First-principles data

formula; space group; functional; remark; result
Na2YInO4; C2/m; r2SCAN; -; "volume of the unit cell 209.3 Å³; number of atoms in the cell 16; volume per atom 13.08 Å³"
WCr3N4; P-6m2; PBE; doubtful; "volume of the unit cell 70.20 Å³; number of atoms in the cell 8"